First-principles data

Formula & Space group & Theory & Result \\
\hline
Cs2K2H3Br & Pmmm & vdW-DF3-opt2 & cell volume V 257.4 Å³; number of formula units Z 1; volume per atom 32.17 Å³ \\
Sc2GeHfO7 & Cm, monoclinic & revTPSS & volume of the conventional unit cell 302.8 Å³; number of atoms in the cell 22; volume per atom 13.76 Å³ \\